We ran r2SCAN on Na3 O4 U1 (I4/mmm) and found that its cell volume is 211.4 Å³, its number of atoms in the cell is 16 and its volume per atom is 13.21 Å³.
We ran r2SCAN on H4 Pu2 Se1 (R-3m) and found that its unit cell volume (hexagonal axes, Z = 3) is 283.1 Å³.
We ran PBEsol on rock-salt ScP (Fm-3m) and found that its unit cell volume is 144.7 Å³ and its number of atoms in the cell is 8.
When Lu2Tl3 (Fdd2) is calculated with r2SCAN, the volume of the unit cell (Z = 8) is 1027 Å³.
We ran r2SCAN on L12 PtAu3 (Pm-3m) and found that its volume of the unit cell (4 atoms) is 67.79 Å³.
We ran r²SCAN+SOC on Au1 In1 Sn1 (P4/nmm) and found that its unit cell volume (Z = 2) is 137.8 Å³.
We ran PBEsol on Mn1 S4 Sr2 (I4/mmm) and found that its unit cell volume (14 atoms) is 303.8 Å³.
When Pb2 Se3 Sn1 (P-3m1) is calculated with PET-MAD-S 1.6 (machine-learned potential), the unit cell volume is 173.6 Å³ and the number of formula units Z is 1.
When Ga1 Na1 O4 Si1 (I-4) is calculated with LDA, the unit cell volume is 178.7 Å³ and the number of formula units Z is 2.
When Mo1 Re1 Se4 (Cm) is calculated with rev-vdW-DF2, the cell volume is 243.9 Å³ and the number of atoms in the cell is 12.
We ran B3LYP on L12 FePd3 (Pm-3m) and found that its cell volume V (4 atoms) is 60.88 Å³.
When NiInSn (Cm) is calculated with PET-OMat-S (machine-learned potential), the unit cell volume (Z = 6) is 363.9 Å³ and the volume per atom is 20.22 Å³.